DFT results

r²SCAN gives Dy on AlP(001) a specific interfacial energy of -1.52 J m-2. r²SCAN predicts that Ti2AlC on 4H-SiC(0001) has a specific interfacial energy of -0.98 J m-2. r²SCAN gives the RuGa/Ge(100) metal-semiconductor junction a specific interfacial energy of 0.79 J m-2. r²SCAN gives HfSi on AlP(001) a specific interfacial energy of 1.20 J m-2. r²SCAN predicts that the LaPd5/GaSb(100) metal-semiconductor junction has a specific interfacial energy of -0.80 J m-2. r²SCAN gives Ru2B3 on InGaP2(001) a specific interfacial energy of 1.15 J m-2. r²SCAN gives the TaSi2/AlGaN2(0001) metal-semiconductor junction a specific interfacial energy of 1.58 J m-2. r²SCAN predicts that the ZrPt3/Cd2SeTe(001) metal-semiconductor junction has a specific interfacial energy of 1.35 J m-2.